First-principles data

YScTa2Ge2 [P4mm] was studied in r2SCAN, where its avg. Bader charge (Y) equals 1.56 e, its avg. Bader charge (Sc) equals 1.46 e, its avg. Bader charge (Ta) equals 0.36 e and its avg. Bader charge (Ge) equals -1.87 e.
Within r2SCAN+U, Sr6Ni2RuO12 [C2/m] is found to have an avg. Bader charge (Sr) of 1.60 e, an avg. Bader charge (Ni) of 1.47 e, an avg. Bader charge (Ru) of 2.13 e and an avg. Bader charge (O) of -1.22 e.
Within r2SCAN, Co3Rh2 [Immm] is found to have an avg. Bader charge (Co) of 0.29 e and an avg. Bader charge (Rh) of -0.43 e.
Within r2SCAN+U, CsSrPuBr6 [P-31c] is found to have an avg. Bader charge (Cs) of 0.89 e, an avg. Bader charge (Sr) of 1.60 e, an avg. Bader charge (Pu) of 1.96 e and an avg. Bader charge (Br) of -0.74 e.
CuAuSe3S [P21/m] was studied in r2SCAN, where its avg. Bader charge (Cu) equals 0.47 e, its avg. Bader charge (Au) equals 0.29 e, its avg. Bader charge (Se) equals -0.10 e and its avg. Bader charge (S) equals -0.47 e.
Within r2SCAN, LaYMg [I4mm] is found to have an avg. Bader charge (La) of 0.34 e, an avg. Bader charge (Y) of 0.50 e and an avg. Bader charge (Mg) of -0.75 e.
LiPdGeO4 [Imma] was studied in r2SCAN, where its avg. Bader charge (Li) equals 0.91 e, its avg. Bader charge (Pd) equals 1.24 e, its avg. Bader charge (Ge) equals 2.49 e and its avg. Bader charge (O) equals -1.16 e.
La2RhCu3As4 [P-4m2] was studied in r2SCAN, where its avg. Bader charge (La) equals 1.59 e, its avg. Bader charge (Rh) equals -0.56 e, its avg. Bader charge (Cu) equals 0.05 e and its avg. Bader charge (As) equals -0.69 e.
BiNiO(AsO4) [P-1] was studied in r2SCAN+U, where its avg. Bader charge (Bi) equals 1.96 e, its avg. Bader charge (Ni) equals 1.40 e, its avg. Bader charge (As) equals 2.82 e and its avg. Bader charge (O) equals -1.23 e.
Within r2SCAN+rVV10, Ag2CuBr2Cl [Cmc2_1] is found to have an avg. Bader charge (Ag) of 0.49 e, an avg. Bader charge (Cu) of 0.60 e, an avg. Bader charge (Br) of -0.49 e and an avg. Bader charge (Cl) of -0.60 e.
Within r2SCAN+rVV10, Ba8As5S [I-4] is found to have an avg. Bader charge (Ba) of 1.28 e, an avg. Bader charge (As) of -1.76 e and an avg. Bader charge (S) of -1.49 e.
Within r2SCAN, BaMgPdAg [R3m] is found to have an avg. Bader charge (Ba) of 1.22 e, an avg. Bader charge (Mg) of 1.39 e, an avg. Bader charge (Pd) of -1.56 e and an avg. Bader charge (Ag) of -1.05 e.
RbSnSbI6 [P312] was studied in r2SCAN+rVV10, where its avg. Bader charge (Rb) equals 0.83 e, its avg. Bader charge (Sn) equals 1.00 e, its avg. Bader charge (Sb) equals 1.09 e and its avg. Bader charge (I) equals -0.49 e.
Within r2SCAN, Zr2CuSb3 [P-4m2] is found to have an avg. Bader charge (Zr) of 1.47 e, an avg. Bader charge (Cu) of -0.27 e and an avg. Bader charge (Sb) of -0.89 e.
RuC4O4I2 [C2/c] was studied in r2SCAN+rVV10, where its avg. Bader charge (Ru) equals 0.92 e, its avg. Bader charge (C) equals 1.10 e, its avg. Bader charge (O) equals -1.15 e and its avg. Bader charge (I) equals -0.36 e.
Within r2SCAN, SrLa2Ni2 [P4/mbm] is found to have an avg. Bader charge (Sr) of 0.81 e, an avg. Bader charge (La) of 0.97 e and an avg. Bader charge (Ni) of -1.38 e.
CaMg14Si [Amm2] was studied in r2SCAN, where its avg. Bader charge (Ca) equals 1.18 e and its avg. Bader charge (Si) equals -2.71 e.
HoZnIn [P6_3/mmc] was studied in r2SCAN, where its avg. Bader charge (Ho) equals 1.45 e, its avg. Bader charge (Zn) equals -0.54 e and its avg. Bader charge (In) equals -0.91 e.
C3H7ClOSn [P2_1/c] was studied in r2SCAN+rVV10, where its avg. Bader charge (Sn) equals 1.37 e, its avg. Bader charge (H) equals 0.02 e, its avg. Bader charge (C) equals 0.14 e, its avg. Bader charge (O) equals -1.23 e and its avg. Bader charge (Cl) equals -0.70 e.
Within r2SCAN, Fe3GeC [Cmcm] is found to have an avg. Bader charge (Fe) of 0.54 e, an avg. Bader charge (Ge) of -0.37 e and an avg. Bader charge (C) of -1.25 e.
Ag4InGa [Cmcm] was studied in r2SCAN, where its avg. Bader charge (Ag) equals -0.11 e, its avg. Bader charge (In) equals 0.39 e and its avg. Bader charge (Ga) equals 0.07 e.
Within r2SCAN, Zr2PdGa [P4/mmm] is found to have an avg. Bader charge (Zr) of 1.17 e, an avg. Bader charge (Pd) of -1.40 e and an avg. Bader charge (Ga) of -0.94 e.
Within r2SCAN, Pd6Si5 [P21/m] is found to have an avg. Bader charge (Pd) of -0.62 e and an avg. Bader charge (Si) of 0.74 e.
Ni8GeSi2 [Immm] was studied in r2SCAN, where its avg. Bader charge (Ni) equals -0.15 e, its avg. Bader charge (Ge) equals 0.17 e and its avg. Bader charge (Si) equals 0.50 e.
Y2Ir3Zn [R-3m] was studied in r2SCAN, where its avg. Bader charge (Y) equals 1.67 e, its avg. Bader charge (Ir) equals -1.19 e and its avg. Bader charge (Zn) equals 0.23 e.
Within r2SCAN+rVV10, Rb2Cd2Te2S [C2/m] is found to have an avg. Bader charge (Rb) of 0.80 e, an avg. Bader charge (Cd) of 0.67 e, an avg. Bader charge (Te) of -0.88 e and an avg. Bader charge (S) of -1.19 e.
Within r2SCAN, Ce2Ru2Al [Cmce] is found to have an avg. Bader charge (Ce) of 1.12 e, an avg. Bader charge (Ru) of -1.70 e and an avg. Bader charge (Al) of 1.17 e.
CsK4Br5 [Immm] was studied in r2SCAN+rVV10, where its avg. Bader charge (Cs) equals 0.81 e, its avg. Bader charge (K) equals 0.84 e and its avg. Bader charge (Br) equals -0.84 e.
FrLiMgTe2 [I-4m2] was studied in r2SCAN+rVV10, where its avg. Bader charge (Fr) equals 0.78 e, its avg. Bader charge (Li) equals 0.87 e, its avg. Bader charge (Mg) equals 1.60 e and its avg. Bader charge (Te) equals -1.63 e.
C17H16N2O3 [P-1] was studied in r2SCAN+rVV10, where its avg. Bader charge (C) equals 0.10 e, its avg. Bader charge (H) equals 0.08 e, its avg. Bader charge (O) equals -0.69 e and its avg. Bader charge (N) equals -0.45 e.
Within r2SCAN+rVV10, C40H28N2NiO6 [P-1] is found to have an avg. Bader charge (N) of -1.31 e, an avg. Bader charge (H) of 0.07 e, an avg. Bader charge (Ni) of 1.32 e, an avg. Bader charge (C) of 0.16 e and an avg. Bader charge (O) of -1.20 e.
Y4Mg3Au10 [Cmce] was studied in r2SCAN, where its avg. Bader charge (Y) equals 1.82 e, its avg. Bader charge (Mg) equals 1.58 e and its avg. Bader charge (Au) equals -1.20 e.